## monoclinic potassium neodymium tungstate (space group No. 12), at 600 K
r²SCAN results
upper cut-off frequency enclosing 50% of the integrated spectral thermal conductivity κ(ω) for 100 nm grains: 52 cm-1
upper cut-off frequency enclosing 90% of the integrated spectral thermal conductivity κ(ω) for 100 nm grains: 412 cm-1

## monoclinic CuMg₂O₈V₂(001) slab (space group No. 14)
r²SCAN+rVV10 results
surface formation energy: 1.16 J m⁻²

## monoclinic C₄H₅O₂N₃ (space group No. 4)
r²SCAN+rVV10 results
hole effective mass along the a axis: 1.6 m₀
m*h,b: 11 m₀

## monoclinic F₆H₈N₂NaV (space group No. 12)
r²SCAN+U results
effective density of states for holes at room temperature: 1.3e+21 per cm³
energy separation to the next valence band of the same spin: 0.02 eV

## pyrite-type tin dioxide (space group No. 205), +1% uniaxial strain along [111]
r²SCAN results
min. optical phonon freq. at Γ (imag. as negative): 108.5 cm-1

## Sr3ScTi2O9 (space group P-3m1)
r²SCAN results
average net Bader charge per Sr atom: 1.64 e
average net Bader charge per Sc atom: 2.08 e
average net Bader charge per Ti atom: 2.34 e
average net Bader charge per O atom: -1.30 e

## AgCu2GaTe4 (space group Fmm2)
GGA-PBEsol results
volume per atom: 26.8 Å³ per atom

## Fd-3m MgAl2O4(100) on Fd-3m ZnGa2O4(100), fit 2
r²SCAN+rVV10 results
minimum interfacial distance: 1.90 angstrom

## orthorhombic CrNiPtRh (space group No. 47)
r²SCAN results
Cr 3d PDOS at EF (states/eV/Cr atom): 1.26
Ni 3d PDOS at EF (states/eV/Ni atom): 1.30
Rh 4d PDOS at EF (states/eV/Rh atom): 0.91
Pt 5d PDOS at EF (states/eV/Pt atom): 0.47

## orthorhombic Bi₄SrTh₃ (space group No. 65)
r²SCAN results
heat of formation: -0.89 eV per atom

## Cs2IrI2Br4 (space group I4/mmm)
HSE results
calculated band gap: 0.00 eV

## orthorhombic As₃CdIn₃Li₃P₃Zn₂ (space group No. 25)
DD-r²SCANH with spin-orbit coupling results
calculated band gap: 0.97 eV

## cubic BHoIr₃ (space group No. 221)
r²SCAN results
G-modulus: 117.7 GPa

## monoclinic La₃Y₇ (space group No. 12)
r²SCAN results
C46: 2.9 GPa

## tetragonal Al₂Cu₄HfTi (space group No. 123)
r²SCAN results
G-modulus: 64.2 GPa
Young's modulus E: 168 GPa
Poisson's ratio: 0.31
density ρ: 7.92 g/cc
modulus of hydrostatic compression: 148 GPa
universal elastic anisotropy index: 1.3

## LaCuNiP2 (space group I-4m2)
MACE-MPA-0 (machine-learned potential) results
min. optical phonon freq. at Γ (imag. as negative): 61.07 cm-1

## orthorhombic C₆H₆CrN₄S₂ (space group No. 19)
r²SCAN+rVV10 shifted to the HSE06 gap results
real part of the refractive index for E ∥ a at 589 nm: 2.00
RI at 589 nm (along b): 1.98
refractive index at 589 nm for light polarized along c: 1.70

## tetragonal PtSiTh (space group No. 109)
r²SCAN results
minimum platinum–silicon bond distance d_min: 2.42 angstrom
minimum thorium–silicon bond distance d_min: 3.18 angstrom

## Sm(HCO2)3 (space group R3m)
r²SCAN results
energy separation ΔE to the next valence band: 0.00 eV

## Ca4NPSe (space group Cmcm)
r²SCAN results
orientationally averaged effective hole mass (harmonic average): 0.394 m₀
max. Γ phonon freq. (computed cell): 533.5 cm-1

## rhombohedral O₆RhScSr₃ (space group No. 167), hole carriers
HSE06 + spin-orbit coupling results
S at carrier concentration 1e+18 cm⁻³ and T = 600 K: 746 μV/K
S at carrier concentration 1e+19 cm⁻³ and T = 600 K: 548 μV/K
S at carrier concentration 1e+20 cm⁻³ and T = 600 K: 351 μV/K
S at carrier concentration 1e+21 cm⁻³ and T = 600 K: 164 μV/K

## monoclinic Br₈PaSrTl₂ (space group No. 10)
r²SCAN+rVV10 results
Br 4p electron count per atom (filled states): 5.4
bromine 4p band centre (filled states only, valence band top at zero): -3.18 eV

## α-hafnium nitride bromide
r²SCAN+rVV10 results
upper limit of the phonon spectrum: 798 cm-1
highest zone-center longitudinal optical phonon frequency: 703 cm-1
mean vibrational frequency: 278 cm-1
Debye temperature ΘD based on the mean phonon frequency ⟨ω⟩: 534 K
width of the largest phonon bandgap: 146 cm-1
zero-point energy: 51.8 meV/atom

## P42/mnm Ti2N(210) on P21/c La2Si2O7(001)
r²SCAN+rVV10 with HSE06 band edges results
remark: this method failed a lab check: a barrier's change between two metals on one substrate
n-type Schottky barrier: 2.07 eV
p-type Schottky barrier: 4.88 eV